According to DFT (r2SCAN), ε-CoSi has a cell volume of 84.00 Å³ and a number of formula units Z of 4.